Simulation summary

At the r²SCAN+rVV10 level, ordered Sr0.5Ca0.5Cu (space group R3m) shows a volume of the conventional unit cell (hexagonal axes, 12 atoms) of 339.5 Å³ and a volume per atom of 28.29 Å³. According to DFT (r2SCAN), BaGeO3 (space group P21) has a volume of the conventional unit cell of 176.6 Å³ and a number of atoms in the cell of 10. At the DFT (r2SCAN) level, Ti3NiRh2 (space group P4/mmm) shows a volume of the conventional unit cell (Z = 1) of 85.57 Å³ and a volume per atom of 14.26 Å³. According to DFT (r2SCAN), Ra4CuAsS3 (space group P-3m1) has a volume of the conventional unit cell of 594.0 Å³, a number of atoms in the cell of 18 and a volume per atom of 33.00 Å³. According to DFT (r2SCAN), LaNi4Ge2 (space group I4/mcm) has a volume of the conventional unit cell of 409.9 Å³, a number of atoms in the cell of 28 and a volume per atom of 14.64 Å³. According to PBE+D3(BJ), AuAlNCl (space group R3m) (remark: doubtful) has a volume of the conventional unit cell (hexagonal axes) of 230.8 Å³, a number of formula units Z of 3 and a volume per atom of 19.23 Å³. At the DFT-PBE level, ScGa3O6 (space group R3) shows a volume of the conventional unit cell (hexagonal axes) of 317.3 Å³ and a number of atoms in the cell of 30. According to r²SCAN+U, BaV4O9 (space group P2/c) has a volume of the conventional unit cell (28 atoms) of 336.6 Å³.